First-principles data

Compound	Space group	System	Functional	Theoretical energy gap [eV]	experimental value
Hg2S7Zn5	I-4m2	-	hybrid DFT (HSE06)	1.7	-
Br6SnSr	Fm-3m	-	hybrid DFT (HSE06)	1.9	-
Si3Sn	P-4m2	+3% uniaxial strain along [100]	hybrid DFT (HSE06)	0.7	-
beta-AuSe	C2/m	-	hybrid DFT (HSE06)	0.0	band gap = 0.7 eV (β, bulk)
AlSbTeZn	R3m	-	hybrid DFT (HSE06)	2.0	-
Mg3O4Zn	P-43m	-	DFT (PBEsol)	2.7	-
Cs5RbCl6	C2/m	-	hybrid DFT (HSE06)	6.2	-
LiRhSbSc	F-43m	-	DFT (LDA)	1.0	-
C13H17N3OS	P-1	-	hybrid DFT (HSE06)	4.2	-
Hf2ZnZr3	P4/mmm	-	DFT (r2SCAN)	0.0	-
In3Ni2	P-3m1	+2.4% uniaxial strain along [0001]	hybrid DFT (HSE06)	0.0	-
OSeZr	P4/nmm	-	HISS+SOC	1.5	-
BaCa2Br6	P-31m	-	hybrid DFT (HSE06)	5.9	-
Ta4Ga3Al	Pmm2	+1% uniaxial strain along [001]	DFT (r2SCAN)	0.0	-
Au5SrZn	I-4m2	at 2.5 GPa	DFT (r2SCAN)	0.0	-
ClI2InPb	Cmcm	ultrathin sheet, 3 layers	rVV10	2.0	-
Ca3Pb2O7	Cmc21	-	r²SCANh	2.2	-
GeMnRhRu	F-43m	-3% biaxial strain in the (001) plane	DFT (PBEsol)	0.0	-
CaCo3O12Pd4	Im-3	-	hybrid DFT (HSE06)	0.0	-
C12H12Br2CdN2	C2/c	-	hybrid DFT (HSE06)	3.5	-
Y3BiO3	C2/m	-	DFT (r2SCAN)	0.5	-
A15 trivanadium silicide	-	-	rev-vdW-DF2	0.0	band gap = 0 eV (a metal, no gap)
BaMg2O3	Immm	-	HISS	5.4	-
P3RhSi3	P2_1	-	hybrid DFT (HSE06)	1.8	-